## scandium monoboride (R-3m)
DFT (r2SCAN) results
cell volume (hexagonal axes, 12 atoms): 165.5 Å³

## HgMgSe2 (P-4m2)
PBEsol+D3 results
remark: doubtful: it relaxed to a cell whose proportions differ from the given one's by over 8%
cell volume: 104.8 Å³
number of formula units Z: 1
volume per atom: 26.20 Å³

## Ge2Si (I4/mcm)
DFT (PBEsol) results
cell volume: 208.3 Å³
number of atoms in the cell: 12

## ZrTiW2N2 (Amm2)
MACE-MPA-0 (machine-learned potential) results
cell volume: 159.6 Å³
number of atoms in the cell: 12